Compound	Symmetry	System	Method	Acceptor ionization energy [eV]	Depth of the defect's deepest level from the nearer band edge [eV]
CdAlAsSe	R3m	Sb_Se	r2SCAN+rVV10, against HSE06's band edges	0.95	0.95